HSE06 run on tetragonal LiAlH4 (lithium aluminum hydride) (I41/a), (001) face, t_film = 13.0 Å finished: surface ionization potential (IP) = 7.25 eV
r2SCAN run on Hf3Pd (Cmcm) finished: real permittivity ε′ at 633 nm = -0.90, imaginary dielectric function ε2(633 nm) = 26
r2SCAN+rVV10 run on monoclinic Tl5Br2F3 (C2/m) finished: distance to the convex hull = 42 meV atom⁻¹, cohesive energy Ec = 3.21 eV atom⁻¹, density = 8.02 g/cm3, E_form (SOC) = -1.387 eV atom⁻¹
the RPA on formation and cohesion (on r2SCAN's orbitals) run on hydrophilite (CaCl2) finished: formation energy E_f at the RPA level = -2.73 eV atom⁻¹, cohesive energy in the random-phase approximation = 4.02 eV atom⁻¹ [expt.: formation enthalpy -795.4 kJ/mol, or -2.748 eV/atom (298 K), cohesive energy 4.23 eV per atom]
r2SCAN run on tetragonal YFe2B2 (yttrium iron boride) (I4/mmm) finished: net magnetization = 0.59 μB/atom
r2SCAN run on molybdenite (MoS2) (P63/mmc), V_Mo–V_Mo center (remark: v_Mo–v_Mo(-1) can rearrange into a lower defect; v_Mo–v_Mo can rearrange into a lower defect; the host may rearrange around v_Mo–v_Mo(-1)) finished: (0/−) acceptor level above the valence band = 0.05 eV
r2SCAN+rVV10 run on monoclinic Y2MgTe4 (yttrium magnesium telluride) (C2/m) finished: ΔE(VB1–VB2) = 0.00 eV
PBEsol run on monoclinic Sn3VN (tin vanadium nitride) (C2/m) (remark: doubtful: the cells may differ in a second way, such as a distortion that only some of them made, so their differences needn't come from the stated change) finished: enthalpy of formation = -0.06 eV atom⁻¹